Crystal; Symmetry; Functional; Result
La₂MoO₂; I4/mmm, no. 139; r²SCAN; conventional cell volume (10 atoms) 222.9 Å³
half-Heusler LuNiBi; F4̄3m, no. 216; r²SCAN; "conventional cell volume 256.3 Å³; number of formula units Z 4"
Nb5Pb; Cmmm; HSE06; "conventional cell volume 223.7 Å³; number of formula units Z 2; volume per atom 18.64 Å³"
Sc₂InGaN₄; R3m, no. 160; r2SCAN+D3(BJ); "conventional cell volume (hexagonal axes) 265.5 Å³; number of formula units Z 3"
Ti2S3Te; P3m1; HSE06+D3(BJ); conventional cell volume (6 atoms) 116.9 Å³
Ca₈Bi₅Sb; I4̄, no. 82; r2SCAN+rVV10; "conventional cell volume 875.3 Å³; number of formula units Z 2"
K2Na2MgZn3P4; Fmm2; GAM; conventional cell volume (48 atoms) 1074 Å³
Ga4AlP2Sb3; Cm; MS-B86bl; "conventional cell volume 510.4 Å³; number of formula units Z 2"
SiClF3; P21; r2SCAN+rVV10; "conventional cell volume (10 atoms) 175.5 Å³; volume per atom 17.55 Å³"
ordered In₀.₅Ga₀.₅Sb; P3m1, no. 156; LAK; "conventional cell volume 137.0 Å³; number of atoms in the cell 4"
Pt₂IrIn; P4/mmm, no. 123; PBEsol; conventional cell volume (Z = 1) 62.68 Å³
PtNiCu₂Al₄; Pmmm, no. 47; BEEF-vdW; "conventional cell volume (8 atoms) 108.0 Å³; volume per atom 13.50 Å³"